According to HISS, CoPtNi$_{2}$ (I$\bar{4}$m2) has a magnetic moment per formula unit of 4.31 μB.